Computed values

LiMgH3 (R-3) / r²SCAN, harmonic, at constant volume / harmonic heat capacity C_V at 298 K (r2SCAN) 61.5 J/(mol K)
V2CrRh5 (Amm2), Amm2 configuration, 50% heteroatomic pairs / PBEsol+DMFT / γ 29.600 mJ/(mol K²)